Simulation summary

Sc₅Zn₂Bi (I4/mcm, tetragonal)
functional: DFT-r2SCAN
cell volume V: 694.7 Å³
number of atoms in the cell: 32
volume per atom: 21.71 Å³

CdI2-type hafnium(IV) selenide
functional: r²SCAN+rVV10
cell volume (Z = 1): 75.58 Å³

MnFe₅Ga₄ (P4/mmm, tetragonal)
functional: SevenNet-l3i5 (machine-learned potential)
unit cell volume: 123.8 Å³
number of formula units Z: 1

Pt₆CuSi (Fm-3m, cubic)
functional: DFT-r2SCAN
conventional cell volume (Z = 4): 463.7 Å³

HfTiS₂Se₂ (P2/m, monoclinic)
functional: rVV10
unit cell volume: 136.1 Å³
number of atoms in the cell: 6
volume per atom: 22.68 Å³

Nb₃S₄ (P6₃/m, hexagonal)
functional: PET-MAD-S 1.6 (machine-learned potential)
cell volume (Z = 2): 273.8 Å³

ThOs₂P₂ (Pnma, orthorhombic)
functional: DFT-r2SCAN
conventional cell volume: 331.8 Å³
number of atoms in the cell: 20

ThReB₄ (Cmmm, orthorhombic)
functional: PET-OMat-S (machine-learned potential)
unit cell volume (24 atoms): 268.6 Å³
volume per atom: 11.19 Å³

BaHfO₂S (P4/mmm, tetragonal)
functional: SevenNet-l3i5 (machine-learned potential)
volume of the conventional unit cell (Z = 1): 91.91 Å³

CuBeAlSiPN₅ (C222₁, orthorhombic)
functional: DFT-r2SCAN
conventional cell volume (Z = 4): 368.8 Å³

CrOCl (chromium(III) oxide chloride) (Pmmn, orthorhombic)
functional: MS2
volume of the unit cell: 101.6 Å³
number of formula units Z: 2
volume per atom: 16.94 Å³

Sc2GeSiO7 (Cm)
functional: AM05
volume of the conventional unit cell: 264.2 Å³
number of atoms in the cell: 22